Calculations on GaNbScC (P6̄m2) with DFT (PBEsol) yield an αK_T (PBEsol, 300 K) of 2.88 MPa/K. With DFT (PBEsol), we obtain for fluorite-type ScH₂ (Fm3̄m) an αK_T (PBEsol, 300 K) of 2.03 MPa/K and an abs(mean αL) (PBEsol, 300 K) of 7.3 10⁻⁶/K. With DFT (PBEsol), we obtain for HoB₂C₂ (P4/mbm) an αK_T (PBEsol, 300 K) of 3.01 MPa/K and an abs(mean αL) (PBEsol, 300 K) of 6.2 10⁻⁶/K. With DFT (PBEsol), we obtain for B2 AuZn (Pm-3m) an αK_T (PBEsol, 300 K) of 9.81 MPa/K and a bulk modulus × (average linear CTE at 300 K)² from PBEsol of 70.0 J/(m³ K²). With DFT (PBEsol), we obtain for Ru₂ThSiC (Cmcm) an αK_T (PBEsol, 300 K) of 3.56 MPa/K and a magnitude of the PBEsol isochoric thermal pressure coefficient γV at 300 K of 3.56 MPa/K. With DFT (PBEsol), we obtain for OsTa₃ (Pm3̄n) an αK_T (PBEsol, 300 K) of 4.15 MPa/K.